r²SCAN run on TmZn₁₂ in I4/mmm finished: superconducting transition temperature for μ* = 0.10 without 4f moments = 0.00 K, superconducting transition temperature for μ* = 0.16 without 4f moments = 0.00 K